* glassy Y2O3, Bi dopant on an Y site, mean across sites: HSE (remark: this method missed its lab check; a learned potential made the glass; only 3 of 6 sites gave a value) unrelaxed charge transition level from E_VBM, 0 → -1 in the 0 geometry 5.36 eV, vertical trap depth below the conduction band edge for q = 0 → -1 -0.18 eV
* F-43m GaSb(110) on F-43m ZnTe(110): HSE (remark: this method missed its lab check) barrier height for electrons going from ZnTe to GaSb -0.62 eV [measured: the interface of GaSb with ZnTe: conduction band offset = 1.25 eV (in size, crystalline ZnTe on GaSb(110), photoemission)]